{"compound": "In3GaAs3Sb", "space_group": "Pmm2, No. 25", "method": "MACE-MPA-0 (machine-learned potential)", "volume of the unit cell [Å³]": 237.8, "number of formula units Z": 1}
{"compound": "Ca4As2Se", "space_group": "I-42d, No. 122", "method": "r2SCAN meta-GGA", "volume of the unit cell [Å³]": 708.1, "number of atoms in the cell": 28}
{"compound": "CaYAgTe3", "space_group": "Cmcm, No. 63", "method": "r2SCAN+D3(BJ)-ATM", "volume of the unit cell (24 atoms) [Å³]": 702.9}
{"compound": "Bi2O2Te", "space_group": "I4/mmm, No. 139", "method": "DFT (PBEsol)", "volume of the unit cell (10 atoms) [Å³]": 198.7}
{"compound": "Fr2Na3I3Cl2", "space_group": "Cm, No. 8", "method": "DFT (PBEsol)", "volume of the unit cell (Z = 2) [Å³]": 753.0, "volume per atom [Å³]": 37.65}
{"compound": "Sr2AuAs", "space_group": "Fm-3m, No. 225", "method": "r2SCAN+D3(BJ)", "volume of the unit cell (16 atoms) [Å³]": 432.3}
{"compound": "Ca3Mg2Pd3", "space_group": "P63/mcm", "method": "r2SCAN meta-GGA", "volume of the unit cell (Z = 2) [Å³]": 358.1, "volume per atom [Å³]": 22.38}
{"compound": "TlBiSe2", "space_group": "R3m, No. 160", "method": "r2SCAN meta-GGA", "volume of the unit cell (hexagonal axes, Z = 3) [Å³]": 366.0}